Simulation summary

* MgAgAs-type PtTiGe: first-order quasi-harmonic phonons in HSE06 (with r2SCAN's k-mesh correction) volume at 300 K with vibrations by HSE06 17.49 Å³ per atom, share of the positive part of the expansion at 300 K that modes with a negative Grüneisen parameter cancel, by HSE06 0.00 %